formula & symmetry & functional & result \\
\hline
IrMnHf2 & P4/mmm, No. 123 & r²SCAN & magnitude of e²qQ/h at the Mn site 22.9 MHz; frequency of the uppermost Mn NQR line 6.86 MHz \\
KCoS2O8 & C2/m, No. 12 & r²SCAN+U & magnitude of e²qQ/h at the Co site 188 MHz; frequency of the uppermost Co NQR line 38.4 MHz; electric field gradient V_zz at S -2.72 ×10²¹ V/m²; asymmetry parameter η of the S EFG tensor 0.08; magnitude of e²qQ/h at the S site 4.57 MHz; frequency of the uppermost S NQR line 2.29 MHz \\
Na4Al3Si3O12I & P-43n & r²SCAN & magnitude of e²qQ/h at the O site 3.75 MHz; frequency of the uppermost O NQR line 1.11 MHz; electric field gradient V_zz at I 0.00 ×10²¹ V/m² \\
Fe2RaS4 & I4/m, No. 87 & r²SCAN & magnitude of e²qQ/h at the S site 8.23 MHz; frequency of the uppermost S NQR line 4.14 MHz \\
Pt4NiV & Cmmm, No. 65 & r²SCAN & magnitude of e²qQ/h at the Ni site 8.84 MHz; frequency of the uppermost Ni NQR line 4.44 MHz \\
HfCsPS5 & P-1, No. 2 & r²SCAN+rVV10 & magnitude of e²qQ/h at the Hf site 633 MHz; frequency of the uppermost Hf NQR line 128 MHz; electric field gradient V_zz at P -3.11 ×10²¹ V/m²; asymmetry parameter η of the P EFG tensor 0.71 \\
BaCuP & P63/mmc & r²SCAN & magnitude of e²qQ/h at the Cu site 66.5 MHz; frequency of the uppermost Cu NQR line 33.2 MHz; electric field gradient V_zz at P -2.96 ×10²¹ V/m²; asymmetry parameter η of the P EFG tensor 0.00 \\
YSiO & R-3m, No. 166 & r²SCAN & magnitude of e²qQ/h at the O site 0.498 MHz; frequency of the uppermost O NQR line 0.149 MHz \\
MoSrSbO6 & P-31c, No. 163 & r²SCAN+U & magnitude of e²qQ/h at the Mo site 8.26 MHz; frequency of the uppermost Mo NQR line 2.47 MHz; electric field gradient V_zz at Sb 2.70 ×10²¹ V/m²; asymmetry parameter η of the Sb EFG tensor 0.05; magnitude of e²qQ/h at the Sb site 35.5 MHz; frequency of the uppermost Sb NQR line 10.6 MHz \\
C6H6ClNO2 & P21/c & r²SCAN+rVV10 & magnitude of e²qQ/h at the Cl site 70.9 MHz; frequency of the uppermost Cl NQR line 35.5 MHz \\
zinc titanium nitride & P3m1, No. 156 & r²SCAN & magnitude of e²qQ/h at the Ti site 15.2 MHz; frequency of the uppermost Ti NQR line 3.26 MHz \\
IrMnSrGe2 & I-4m2, No. 119 & r²SCAN & magnitude of e²qQ/h at the Mn site 9.38 MHz; frequency of the uppermost Mn NQR line 2.66 MHz; electric field gradient V_zz at Ge 8.11 ×10²¹ V/m²; asymmetry parameter η of the Ge EFG tensor 0.53; magnitude of e²qQ/h at the Ge site 38.4 MHz; frequency of the uppermost Ge NQR line 6.26 MHz \\
La2GaSb & Cmcm & r²SCAN+rVV10 & magnitude of e²qQ/h at the Sb site 4.74 MHz; frequency of the uppermost Sb NQR line 1.35 MHz \\
cesium aluminum chloride & Pnma, No. 62 & r²SCAN+rVV10 & magnitude of e²qQ/h at the Al site 1.18 MHz; frequency of the uppermost Al NQR line 0.336 MHz \\
VTi8Sb2 & Immm, No. 71 & r²SCAN & magnitude of e²qQ/h at the Sb site 67.8 MHz; frequency of the uppermost Sb NQR line 18.9 MHz \\
ZrLa2Te5 & Pnma, No. 62 & r²SCAN+rVV10 & magnitude of e²qQ/h at the Zr site 21.8 MHz; frequency of the uppermost Zr NQR line 6.13 MHz \\